Simulation summary

When Cr2Ru3Al (#164) (double counting: fixed, bands: r2scan, kelvin: 600) is calculated with r2SCAN+DMFT at 600 K with a fixed double counting, paramagnetic, the DMFT gap in the paramagnetic phase is 0.0 eV, the maximum persistent local magnetic moment along one axis in the paramagnetic state (DMFT) is 0.98 μ_B and the largest instantaneous local magnetic moment along one axis from DMFT is 2.22 μ_B.
We ran r2SCAN+rVV10 on the (112) facet of Ba(O2)2 (barium superoxide) (#15) and found that its surface formation energy is 0.47 J/m^2.
When Ba8Rh3Au (#166) is calculated with r2SCAN+rVV10 (remark: metallic, and in good metals electrons carry most of the heat), the B/G is 2.09, the speed of longitudinal sound waves is 2.02 km s⁻¹, the sound velocity vT (shear mode) is 1.09 km s⁻¹, the Debye-averaged speed of sound is 1.22 km s⁻¹, the Debye temperature TD is 104 K and the κ_min is 0.19 W m⁻¹ K⁻¹.
We ran r2SCAN+rVV10 with HSE06 band edges on a fluorine-on-selenium substitution in ordered Mg0.5Cd0.5Te0.25Se0.75 (#5) (site 4c at 0.25 0.24 0.26) and found that its (+/-) defect level above the top of the valence band is 1.78 eV and its (+/-) defect level below the bottom of the conduction band is 0.61 eV.
When SrSnPbTe3 (Imm2) is calculated with GGA-PBEsol (remark: without LO-TO splitting), the highest-frequency Γ mode without LO–TO splitting is 149 cm-1.
When rhombohedral lanthanum oxide fluoride (at 300 K) is calculated with r2SCAN meta-GGA, the 50% quantile of the κL-weighted phonon frequency distribution is 69 cm-1 and the 90% quantile of the κL-weighted phonon frequency distribution is 178 cm-1.
When Y2TiNbGe2 (#115) is calculated with r2SCAN meta-GGA, the DOS at EF is 0.49 per eV per atom.
We ran r2SCAN meta-GGA on V4Si2C (#55) and found that its interband contribution to ε2 at 0.5 eV is 49, its interband contribution to ε2 at 0.75 eV is 39, its interband contribution to ε2 at 1 eV is 33, its interband contribution to ε2 at 1.25 eV is 30, its interband contribution to ε2 at 1.5 eV is 27 and its interband contribution to ε2 at 2 eV is 26.
We ran r2SCAN with hybrid band edges on amorphous Si0.9Ga0.1O1.67N0.19 on 4H-SiC (remark: a learned potential made the glass; this method failed a lab check: barrier for electrons) and found that its CBO (Si0.9Ga0.1O1.67N0.19 minus 4H-SiC) is 2.291 eV.
When C15H14N2O2 (Pc) is calculated with r2SCAN+rVV10, the formation energy per atom is -0.13 eV per atom.
When Ba2YNbO6 (barium yttrium niobate) (#87) (at 300 K) is calculated with r2SCAN meta-GGA, the phonon thermal conductivity in the a direction inside one 100 nm grain is 1.7 W m⁻¹ K⁻¹, the grain-interior phonon thermal conductivity parallel to b at 100 nm grain size is 1.7 W m⁻¹ K⁻¹ and the c-axis lattice thermal conductivity of a single 100 nm grain is 1.9 W m⁻¹ K⁻¹.
We ran r2SCAN meta-GGA on RbNbO3 (rubidium niobate) (#99) and found that its B/G is 1.92, its speed of longitudinal sound waves is 4.77 km s⁻¹, its sound velocity vT (shear mode) is 2.64 km s⁻¹, its Debye-averaged speed of sound is 2.95 km s⁻¹, its Debye temperature TD is 346 K and its κ_min is 0.87 W m⁻¹ K⁻¹.
When WRe2C2 (#194) is calculated with Meep, on r2SCAN, the WGP ER (λ = 365 nm) is 52.5 dB and the TM transmittance of the wire-grid polarizer at 365 nm is 56 %.
We ran r2SCAN+rVV10 on a film of orthorhombic Cr3C2(001) on α-B6O(10-11) (remark: this method failed a lab check: work of separation) and found that its work per unit area to separate the interface into two free surfaces is 3.80 J/m^2.
When ordered ZrCuSi0.75Ge0.25 (#6) is calculated with PET-OMat-S (machine-learned potential), the Hill-averaged shear modulus GH is 79.91 GPa, the polycrystalline Young's modulus (Hill) is 201.7 GPa, the polycrystalline Poisson's ratio ν (Hill average) is 0.262, the longitudinal sound speed in the polycrystalline material is 6.028 km s⁻¹, the S-wave velocity of the polycrystalline material is 3.423 km s⁻¹ and the θD^el is 452.0 K.
When dolomite-type barium titanium borate is calculated with r2SCAN shifted to the HSE06 gap, the direct-transition absorption onset at α = 1 × 10⁴ cm⁻¹ is 4.61 eV, the calculated absorption edge offset above Eg is 0.36 eV, the direct-transition absorption onset at α = 10 × 10⁴ cm⁻¹ is 4.87 eV, the absorption coefficient at 589 nm from direct transitions is 0.00 per μm and the ideal PCE at 0.5 μm absorber thickness (direct transitions only) is 0.0 %.
We ran r2SCAN meta-GGA on Al2(SeO3)3 (aluminium selenite) (#176) (at 600 K) and found that its median speed of heat-carrying phonons along the highest-κ direction is 2.9 km s⁻¹ and its median phonon lifetime (heat-carrying modes, κ_max direction) is 5.2 ps.
When UNiZn (P-62m) is calculated with r2SCAN meta-GGA, the average Bader volume of U is 20.8 Å^3, the average Bader volume of Ni is 15.4 Å^3 and the average Bader volume of Zn is 14.4 Å^3.
When Ca3EuTi4O12 (#6) is calculated with r2SCAN meta-GGA, the average Bader volume of Ca is 11.4 Å^3, the average Bader volume of Eu is 15.4 Å^3, the average Bader volume of Ti is 6.8 Å^3 and the average Bader volume of O is 12.5 Å^3.
We ran HSE06 hybrid DFT on fluorine in an interstitial position in a-N57.14Si42.86 (mean over sites, Fermi level at the valence band's top, against F2 molecules) (remark: this method failed its lab check in oxides; a learned potential made the glass; the carrier often lies away from the defect) and found that its E_f (q = 0) is -1.29 eV.
We ran HSE06 hybrid DFT on Na2MgGeO4 (Pc) and found that its volume per atom is 13.4 Å³ per atom.
We ran r2SCAN meta-GGA on Na4Y3InO8 (#166) and found that its electron effective mass is 0.40 m_0.
When BaIn2As (#99) is calculated with r2SCAN+rVV10, the 5p orbital population per Ba atom (occupied states) is 6.0, the DOS-weighted average of E − EF over occupied Ba 5p states is -13.99 eV, the 5s orbital population per In atom (occupied states) is 1.4, the DOS-weighted average of E − EF over occupied In 5s states is -4.97 eV, the 5p orbital population per In atom (occupied states) is 1.9 and the 4s orbital population per As atom (occupied states) is 1.7.
When Cr5Rh6Al (#71) is calculated with r2SCAN meta-GGA, the DOS at EF is 0.80 per eV per atom.
When Sc4Rh5Cu (P4/mmm) is calculated with r2SCAN meta-GGA, the C11 is 245 GPa, the C12 is 119 GPa, the C13 is 107 GPa, the C33 is 263 GPa, the C44 is 61.7 GPa and the C66 is 71.6 GPa.
We ran r2SCAN meta-GGA on Mg4RhGe (C2/c) and found that its formation energy per atom is -0.26 eV per atom.
We ran vdW-DF3-opt2 on VSn (#166) and found that its formation energy per atom is 0.32 eV per atom.
When Mg3InHf4Co6 (#6) is calculated with GGA-PBEsol, the volume per atom is 15.8 Å³ per atom.
We ran HSE06+SOC on holes in ordered GeTe0.25Se0.75 (#160) and found that its (S²σ/τ)_max at T = 300 K subject to abs(S) ≥ 100 μV/K is 4.6 ×10¹⁰ W/(m K² s) and its (S²σ/τ)_max at T = 600 K subject to abs(S) ≥ 100 μV/K is 31 ×10¹⁰ W/(m K² s).
When Ti3AlC2 (titanium aluminium carbide 312) (#194) is calculated with revPBE+D3 (remark: the same as without the splitting, since it is a metal in revPBE+D3), the maximum Gamma-point phonon wavenumber with the LO-TO correction is 691 cm-1.
We ran r2SCAN+rVV10 on the (20-21) surface of MgZn2P2 (P-3m1) and found that its surface formation energy is 0.83 J/m^2.
We ran r2SCAN+rVV10 on Rb2MnS2 (#72) and found that its shear elastic modulus is 9.7 GPa, its Young's modulus E is 26.1 GPa, its transverse contraction ratio is 0.35, its mass density is 3.36 g/cm^3, its incompressibility K is 28.0 GPa and its universal elastic anisotropy (AU) is 2.3.